| Crystal | Symmetry | Case | Theory | Remark | Result |
|---|---|---|---|---|---|
| Pt5HfSb | P4/mmm | - | r²SCAN | - | average volume per atom 18 Å^3/atom |
| Bi5Sn2In4 | C2/m | - | r²SCAN+rVV10 | - | interband ε2 at 0.5 eV 162; interband ε2 at 0.75 eV 97; interband ε2 at 1 eV 68; interband ε2 at 1.25 eV 51; interband ε2 at 1.5 eV 38; interband ε2 at 2 eV 23 |
| InBiS3 | P21/m | S_i center | r²SCAN+rVV10 with HSE06 band edges | further charges may be stable | ε(+2/0) − Ev 0.79 eV; Ec − ε(+2/0) 1.18 eV; ε(0/-2) − Ev 1.42 eV; Ec − ε(0/-2) 0.55 eV |
| Bi3O4At | P4/mmm | - | r²SCAN shifted to the HSE06 gap | - | calculated onset–gap separation (E_onset − E_gap) 0.62 eV; threshold energy for direct absorption of 10 per micrometer 3.24 eV; α_direct at λ = 589 nm 4.8 per μm; theoretical maximum power conversion efficiency of a 0.5 μm thick solar cell from direct absorption 15.2 % |
| α-BeCl2 | - | - | r²SCAN+rVV10 | - | compression modulus 14 GPa |
| CdCaBaSb2 | Cmc21 | T/K = 300 | r²SCAN+rVV10 | - | Λ_median of heat-carrying phonons 24 nm; median phonon group velocity (heat-carrying modes) 1.7 km/s; thermal-conductivity-weighted median phonon lifetime 12 ps |
| double perovskite WMgCa2O6 | - | - | r²SCAN | - | EFG Vzz (Ca) -2.12 ×10²¹ V/m²; EFG asymmetry parameter η at the Ca site 0.19; Ca quadrupolar coupling constant CQ (absolute value) 2.09 MHz; highest ν_NQR(Ca) 0.446 MHz; EFG Vzz (Mg) -0.27 ×10²¹ V/m²; EFG asymmetry parameter η at the Mg site 0.43 |
| Na2ThP2O8 | C2/c | V_P× center, 8f site at (0.18, 0.31, 0.15), P-rich conditions | r²SCAN | - | defect formation enthalpy ΔHf 11.8 eV |
| AgBi6O20As4 | P-1 | - | HSE06 | - | largest unsigned sphere-projected magnetic moment among silver sites 0.52 μ_B |
| CrVS4 | P-6m2 | - | r²SCAN+rVV10 | - | spontaneous polarization 0.0 μC/cm² |
| InGeTe2 | R-3m | +0.5% strain applied along the [1-100] axis | PET-OMat-S (machine-learned potential) | - | lowest ω_opt(Γ) (< 0 if imaginary) 47.99 cm⁻¹ |
| Cr5B3 | I4/mcm | T/K = 300 | r²SCAN | - | Λ_median of heat-carrying phonons 150 nm; median phonon group velocity (heat-carrying modes) 4.8 km/s; thermal-conductivity-weighted median phonon lifetime 32 ps |
| RuCr2N | R3m | - | r²SCAN | - | unscreened Drude plasma frequency ħω_p 3.03 eV; lowest plasmon frequency 11.10 eV; solar-weighted absorptance of an optically thick sample 37 %; visible light transmittance of a 10 nm film 12 %; interband ε2 averaged over 800–2500 nm 52 |
| Ga12BaGe4 | Im-3 | - | r²SCAN | - | reflectivity for light of wavelength 450 nm 67 %; reflectivity for light of wavelength 550 nm 65 %; reflectivity for light of wavelength 633 nm 66 %; reflectivity for light of wavelength 650 nm 67 % |
| CuPd3Sr2As4 | P-4m2 | - | r²SCAN | - | interband ε2 at 0.5 eV 67; interband ε2 at 0.75 eV 45; interband ε2 at 1 eV 36; interband ε2 at 1.25 eV 25; interband ε2 at 1.5 eV 14; interband ε2 at 2 eV 6.9 |
| CaSr2PN | P4/mmm | - | r²SCAN+SOC | The undoped crystal's own electrons and holes change the coefficient by 10 μV/K or more up to 10¹⁹ per cm³ at 900 K, and the second set's often at heavier doping and lower temperature too. Those values hang on the gap, and on giving electrons and holes the same relaxation time. r2SCAN usually makes a gap too narrow. HSE06 gives these bands a gap of 1.06 eV | intrinsic S at T = 600 K (DOS scattering model) -460 μV K⁻¹; intrinsic S at T = 900 K (DOS scattering model) -313 μV K⁻¹ |
| CrCu2Na2Se4 | C2/m | - | r²SCAN | - | ΔHf -0.8 eV per atom |
| SnGe2Se3 | P3m1 | - | r²SCAN+rVV10 and r²SCAN | - | second-order elastic constant C11 98.2 GPa; second-order elastic constant C12 24.7 GPa; second-order elastic constant C13 26.7 GPa; second-order elastic constant C33 35.6 GPa; second-order elastic constant C44 32.4 GPa; second-order elastic constant C14 22.3 GPa |
| ordered BaS0.25Se0.75 | R-3m | - | PET-MAD-S 1.6 (machine-learned potential) | - | compression modulus 41 GPa |
| mullite-type Al8O18B4(10-1) surface | - | top layer 4 O, then Al, a half layer of Al2O2B4 and O | r²SCAN | - | occupied surface-state energy relative to the VBM 1.49 eV; directionally averaged tensile surface stress 0.8 N/m |
| Al2Co9Ta | P4/mmm | - | r²SCAN | - | Al quadrupolar coupling constant CQ (absolute value) 0.875 MHz; highest ν_NQR(Al) 0.263 MHz |
| Fe2GaGe | Fm-3m | - | PET-OMat-S (machine-learned potential) | - | GH 70.06 GPa; polycrystalline Young's modulus (Hill) 185.4 GPa; C11 270.2 GPa; C12 126.9 GPa; C44 69.04 GPa; Voigt-Reuss-Hill Poisson ratio ν_VRH 0.323 |
| AlCu2Ni(100) surface | I-4m2 | 7.2 Å thick layer | r²SCAN | doubtful | mean density of states in a window of roughly ±0.2 eV centred on EF 0.387 states/eV per atom |
| AlCoLa2O6 | R-3 | - | HSE06 | doubtful: it includes the strain energy of another functional's geometry | ΔHf -3.0 eV per atom |
| InGa3P4 | P3m1 | -3.6% biaxial strain in the (10-10) plane | HSE06 | - | calculated Eg 1.2 eV |
| SnCuSbSe3(010) surface | P21/m | 6.0 Å thick layer | PBEsol | - | mean NN distance 2.488 Å; slab thickness between the outermost nuclei 4.412 Å; separation of the closest pair of atoms 2.330 Å |
| Fe5MnZr6 | Immm | - | r²SCAN | metallic, and in good metals electrons carry most of the heat | bulk/shear modulus ratio 2.46; longitudinal wave velocity 4.68 km/s; S-wave velocity VS 2.40 km/s; average elastic wave velocity vm 2.69 km/s; Debye temperature 311 K; glass limit of κ_lat 0.80 W/m·K |
| V2Mg3O8 | Cmce | - | r²SCAN | - | average volume per atom 11 Å^3/atom |
| ZnHgMg2S4 | I-42m | V_Mg center | r²SCAN with HSE06 band edges | further charges may be stable | E_ZPL (electron capture, initial charge -1) 1.29 eV; reorganisation energy λ for electron capture by a centre of charge -1 0.65 eV; avg. phonon energy (e⁻ capture at q = -1) 24 meV; S (Huang–Rhys, lower bound) for e⁻ capture at q = -1 26.9; classical barrier height Eb for radiationless electron capture at defect charge -1 0.16 eV; luminescence band maximum for radiative capture of an electron by the defect with charge -1 0.64 eV |
| Fm-3m Mg2Sn(111) on Aea2 Si2CN4(100) | - | - | r²SCAN+rVV10 | - | ideal work of separation 1.02 J m⁻²; shortest interfacial contact distance 1.98 Å; interfacial dipole energy -1.37 eV |
| In5Pt | I4/mcm | - | r²SCAN | - | N(EF) with SOC 0.18 per eV per atom |
| Tb2SmCs3Te6 | C2/m | - | r²SCAN+rVV10 shifted to the HSE06 gap | - | refractive index at 589 nm normal to the ab plane 2.63; nb(589 nm) 2.85; refractive index for 589 nm light polarised parallel to the a-axis 2.85 |